Calculated properties

Calculations on the (111) surface of Dy3InN (Pm-3m) (ending in half a plane of N over Dy3In) with r²SCAN yield a mean of the two principal surface stresses (tension positive) of 0.5 N/m. Calculations on the (100) surface of AuSn2 (Pbca) (ending in Au over Sn) with r²SCAN yield a mean of the two principal surface stresses (tension positive) of 1.1 N/m.